First-principles data

Al₂LaNdO₆ in P4/nbm by r²SCAN => unit cell volume (20 atoms) 215.0 Å³
Mo₂S₃Se₅W₂ in P3m1 by MACE-MPA-0+D3(BJ) (machine-learned potential) => unit cell volume 234.1 Å³, number of formula units Z 1, volume per atom 19.51 Å³
PPd₅Zn in P4/mmm by r²SCAN => unit cell volume (7 atoms) 103.1 Å³, volume per atom 14.72 Å³
CdAl2B6 in P6/mmm by GGA-PBEsol => unit cell volume (9 atoms) 83.62 Å³, volume per atom 9.291 Å³
LaO₆PtSb in P312 by r²SCAN => unit cell volume 125.6 Å³, number of atoms in the cell 9, volume per atom 13.95 Å³
CeMgN₂ in R3̄m by r²SCAN => unit cell volume (hexagonal axes, 12 atoms) 163.7 Å³
AsSYZn in R3̄m by PET-OMAD-S+D3(BJ) (machine-learned potential) => unit cell volume (hexagonal axes) 490.9 Å³, number of formula units Z 6
AlO₃Y in Pnma by GGA-PBE => unit cell volume 208.7 Å³, number of formula units Z 4
AlB₃N₄ in P6̄m2 by LDA => unit cell volume 78.79 Å³, number of formula units Z 1, volume per atom 9.848 Å³
C₄Ta₄Zr in I4/m by PET-MAD-S 1.6 (machine-learned potential) => unit cell volume (Z = 2) 226.7 Å³, volume per atom 12.59 Å³
Al₆CoCu₂Ir₅ in Pm by r²SCAN (remark: doubtful) => unit cell volume 193.8 Å³, number of atoms in the cell 14, volume per atom 13.84 Å³
FeO₁₂P₃PbZr in R3c by r²SCAN+U => unit cell volume (hexagonal axes, Z = 6) 1529 Å³
BaIrGa2 in Cmcm by GGA-PBEsol => unit cell volume 363.9 Å³, number of atoms in the cell 16
BiTaTe4 in C2/m by r²SCAN+D3(BJ) => unit cell volume 384.3 Å³, number of formula units Z 2, volume per atom 32.02 Å³
CoGe₂Ni₃Si₂ in Pm by GGA-PBE => unit cell volume 103.0 Å³, number of formula units Z 1, volume per atom 12.87 Å³
Ni₃O₆U in C2/m by r²SCAN+rVV10 => unit cell volume (20 atoms) 222.8 Å³, volume per atom 11.14 Å³
HfInIr₂ in I4/mmm by PET-OMAD-S (machine-learned potential) => unit cell volume (8 atoms) 132.8 Å³, volume per atom 16.60 Å³
InScTe₂ in P3̄m1 by r²SCAN => unit cell volume 126.1 Å³, number of formula units Z 1
BaMgS₂ in I4̄2d by HSEsol => unit cell volume (Z = 4) 417.8 Å³
Ag2InGaO4 in P312 by MACE-MPA-0 (machine-learned potential) => unit cell volume 334.4 Å³, number of formula units Z 3, volume per atom 13.93 Å³
KRhCl6 in R-3 by SevenNet-0 (machine-learned potential) (remark: doubtful: it relaxed to a cell whose proportions differ from the given one's by over 8%) => unit cell volume (hexagonal axes) 692.8 Å³, number of formula units Z 3, volume per atom 28.87 Å³
O₄SiSr₂ in Pna2₁ by r²SCAN => unit cell volume (Z = 8) 783.4 Å³
Cs2HgSnPo4 in I-42m by r²SCAN+rVV10 => unit cell volume (16 atoms) 655.2 Å³
HfO₈Zr₃ in C2/m by r²SCAN => unit cell volume (24 atoms) 306.3 Å³